* YAuSnSeS2 (Cmcm, No. 63): r²SCAN+rVV10 shifted to the HSE06 gap refractive index at 589 nm (along a) 4.58, refractive index at 589 nm (along b) 4.80, refractive index at 589 nm (along c) 4.00
* Ca2Cu(PO4)2 (C2/m): r²SCAN shifted to the HSE06 gap refractive index at 589 nm (at 9° from c) 1.62, refractive index at 589 nm (nearly perpendicular to the bc plane) 1.69, refractive index at 589 nm (along b) 1.71
* MgSb2Te4 (R-3m, No. 166): r²SCAN+rVV10 shifted to the HSE06 gap refractive index at 589 nm (across c) 5.32, refractive index at 589 nm (along c) 6.23
* yttrium tantalum oxide (Y10Ta4O25) (Pm, No. 6): r²SCAN shifted to the HSE06 gap refractive index at 589 nm (at 34° from a) 2.04, refractive index at 589 nm (along b) 2.05, refractive index at 589 nm (at 37° from c) 2.06